Simulation summary

Calculations on Cs$_2$GeSe$_4$Zn (P4/nbm) with GGA-PBEsol yield a conventional cell volume (16 atoms) of 482.3 Å³.

Calculations on Hg$_2$O$_5$SnSr (P3m1) with r2SCAN+D3(BJ) yield a volume of the conventional unit cell (Z = 1) of 123.7 Å³ and a volume per atom of 13.74 Å³.

Calculations on BaZn2AlGe (Fmm2) with DFT-LDA yield a cell volume V of 411.9 Å³ and a number of formula units Z of 4.

Calculations on Ag$_2$Br$_6$Sn (Fm-3m) with GGA-PBE yield a cell volume V (Z = 4) of 1150 Å³.

Calculations on CsSbSe$_2$ (C2/c) with r2SCAN+rVV10 yield a conventional cell volume of 634.7 Å³ and a number of atoms in the cell of 16.

Calculations on ScBN2 (R3m) with DFT-LDA yield a unit cell volume (hexagonal axes) of 114.6 Å³ and a number of atoms in the cell of 12.

With r²SCAN, we obtain for Sr2Pd2Pt (Immm) a volume of the conventional unit cell of 231.2 Å³ and a number of formula units Z of 2.

Calculations on YNi2Si2 (I4/mmm) with r²SCAN yield a cell volume V (10 atoms) of 147.9 Å³.

Calculations on Al₂GaScSe₆ (#146) with MACE-MPA-0 (machine-learned potential) yield a conventional cell volume (hexagonal axes) of 661.1 Å³, a number of atoms in the cell of 30 and a volume per atom of 22.04 Å³.

With r2SCAN, at 300 K with vibrations, we obtain for Ti2AlN (P63/mmc) a conventional cell volume of 105.6 Å³ and a number of atoms in the cell of 8.

Calculations on COScY (P6$_3$mc) with r²SCAN yield a unit cell volume (8 atoms) of 123.6 Å³.

Calculations on As$_2$BaMnO$_8$ (C2/m) with r2SCAN+rVV10 (remark: not the ground state) yield a volume of the unit cell (Z = 2) of 327.6 Å³ and a volume per atom of 13.65 Å³.

Calculations on GaMgPd$_2$ (Cmcm) with r²SCAN yield a volume of the unit cell (16 atoms) of 239.3 Å³.

Calculations on Au with r²SCAN yield a conventional cell volume (4 atoms) of 71.19 Å³.

With r2SCAN+rVV10, we obtain for Cl$_6$Cs$_2$HoRb (P2$_1$/c) a unit cell volume (20 atoms) of 701.2 Å³ and a volume per atom of 35.06 Å³.

Calculations on Au$_3$KNa$_2$PSb (R3m) with PET-OMat-S+D3(BJ) (machine-learned potential) yield a cell volume (hexagonal axes) of 573.7 Å³, a number of atoms in the cell of 24 and a volume per atom of 23.91 Å³.

Calculations on Au$_7$Nb (Im-3m) with GGA-PBEsol yield a unit cell volume (Z = 2) of 273.6 Å³.

With r²SCAN, we obtain for Eu4MgC3P2 (Pnma) a cell volume (40 atoms) of 785.2 Å³ and a volume per atom of 19.63 Å³.

With r²SCAN, we obtain for Al$_2$Cs$_5$F$_{11}$ (P4/mmm) a unit cell volume of 327.1 Å³ and a number of atoms in the cell of 18.

With SOGGA11-X, we obtain for Hg$_2$STe (P-4m2) a volume of the conventional unit cell of 125.1 Å³, a number of formula units Z of 1 and a volume per atom of 31.28 Å³.

With MACE-MPA-0 (machine-learned potential), we obtain for Ge$_2$SeTe (R3m) a conventional cell volume (hexagonal axes) of 310.0 Å³ and a number of formula units Z of 3.

Calculations on S$_5$SbScSn (P2$_1$/m) with r2SCAN+rVV10 yield a volume of the unit cell (Z = 8) of 1526 Å³.

Calculations on In$_4$Pt$_2$Rh (C2/m) with PET-OMat-S (machine-learned potential) yield a unit cell volume of 301.2 Å³ and a number of atoms in the cell of 14.

Calculations on AlAs$_4$Ga$_3$ (P3m1) with GFN1-xTB (tight binding) yield a volume of the conventional unit cell of 187.3 Å³, a number of formula units Z of 1 and a volume per atom of 23.41 Å³.

With GFN1-xTB (tight binding), we obtain for Al7GaP4As4 (Pmm2) a conventional cell volume of 345.8 Å³ and a number of formula units Z of 1.

With GGA-PBEsol, we obtain for B$_2$HfTi (Pmn2$_1$) a cell volume of 92.57 Å³ and a number of formula units Z of 2.

Calculations on HfTiWSi6 (P2) with r²SCAN yield a unit cell volume (Z = 1) of 129.4 Å³.

Calculations on BaCu$_2$In (R3m) with r2SCAN+D3(BJ) yield a unit cell volume (hexagonal axes, Z = 3) of 297.1 Å³.

Calculations on AgAlGa$_3$ (Pmma) with r²SCAN yield a cell volume V (10 atoms) of 180.0 Å³ and a volume per atom of 18.00 Å³.

With SevenNet-0 (machine-learned potential), we obtain for La2PtPdBi2 (R3m) a unit-cell volume (hexagonal axes, Z = 3) of 509.0 Å³.

Calculations on O$_3$SnSr (Imma) with GGA-PBE yield a unit-cell volume of 275.6 Å³ and a number of atoms in the cell of 20.

Calculations on AlGaHgS$_2$SeTe (P1) with r²SCAN yield a volume of the conventional unit cell of 183.2 Å³ and a number of formula units Z of 1.